Task: estimate the r2SCAN, from the optical spectrum result for Ga1 Mg1 in Pmma, no. 51.
Answer: ħω_p (Drude) 7.34 eV